formula, symmetry, functional, remark, result
Sc2CuLiSe4, "I-42m, no. 121", PBEsol, -, cell volume (Z = 2) 391.6 Å³
D019 SnTi3, "P6_3/mmc, no. 194", LDA, -, cell volume 134.2 Å³; number of atoms in the cell 8; volume per atom 16.77 Å³
KCuPu2S4, Cmcm, r²SCAN, -, cell volume (Z = 4) 767.0 Å³
Ca4Ni3O10, C2/m, r²SCAN, -, cell volume 405.6 Å³; number of formula units Z 2
MnNi6Al, Fm-3m, r²SCAN, -, cell volume 353.6 Å³; number of atoms in the cell 32; volume per atom 11.05 Å³
CuAgTa, "P4/nmm, no. 129", r²SCAN, -, cell volume 94.44 Å³; number of atoms in the cell 6; volume per atom 15.74 Å³
chalcopyrite BeSiAs2, -, r²SCAN, -, cell volume (16 atoms) 302.9 Å³; volume per atom 18.93 Å³
ThMn2SiF4, "Cm, no. 8", r2SCAN+U, -, cell volume 271.4 Å³; number of atoms in the cell 16
Zn3AuPd2, "P4/mmm, no. 123", HSE06, -, cell volume (Z = 1) 88.64 Å³
ScN, P-6m2, PBEsol, -, cell volume (Z = 1) 22.98 Å³
Ir3Ru, "Pm-3m, no. 221", r²SCAN, -, cell volume 56.08 Å³; number of formula units Z 1; volume per atom 14.02 Å³
MoCa2O5, "C2, no. 5", HSEsol, -, cell volume (16 atoms) 234.2 Å³; volume per atom 14.64 Å³
GaZn2Eu3, "P4/mmm, no. 123", PET-OMat-S (machine-learned potential), -, cell volume 158.8 Å³; number of atoms in the cell 6; volume per atom 26.46 Å³
GaFe3Mn2S8, "R-3m, no. 166", HSE06, doubtful, "cell volume (hexagonal axes, Z = 3) 739.4 Å³"
CaMgPH, P4/nmm, PBEsol, -, cell volume 135.0 Å³; number of atoms in the cell 8; volume per atom 16.87 Å³
TaCaN2, "R-3m, no. 166", PBEsol, -, cell volume (hexagonal axes) 141.5 Å³; number of formula units Z 3; volume per atom 11.79 Å³
TaWS3Te, "P3m1, no. 156", PBE+D3(BJ), -, cell volume 117.1 Å³; number of atoms in the cell 6; volume per atom 19.51 Å³
HfZr5, P6/mmm, r²SCAN, -, cell volume 137.4 Å³; number of atoms in the cell 6; volume per atom 22.90 Å³
Ba3PtO4, I4/mmm, r2SCAN+rVV10, -, cell volume 286.4 Å³; number of formula units Z 2
Pd3Rh2Fe5, "P4/mmm, no. 123", PET-OMat-S (machine-learned potential), -, cell volume (10 atoms) 135.8 Å³; volume per atom 13.58 Å³
CsK2Sr2Cl7, C2/m, r2SCAN+rVV10, -, cell volume (Z = 2) 842.6 Å³
LuLaO3, "P3m1, no. 156", LDA, -, cell volume (5 atoms) 69.39 Å³
Ni2BeGaGe, P3m1, PBEsol, -, cell volume 60.95 Å³; number of atoms in the cell 5
RuTaP, "F-43m, no. 216", r²SCAN, -, cell volume 197.1 Å³; number of formula units Z 4